Simulation summary

Crystal	Space group	Case	Method	Electron work function [eV]
CuMnCrO4	Imma	(110) surface, Cu termination above 2 O	r2SCAN meta-GGA	4.34
Ge5AsTe4	I4/mmm	(110) surface, Ge5AsTe4 termination above Ge5AsTe4	r2SCAN+rVV10	4.72